formula	symmetry	theory	cell volume V [Å³]	number of atoms in the cell
Hf3MoC4	I4/mmm	r²SCAN	189.7	16